Formula  Symmetry  Theory  Lightness (L*)  Color coordinate a*  b* (CIELAB color)  C*
GaNiV₂  P4/mmm, tetragonal  r²SCAN  78  2  1  2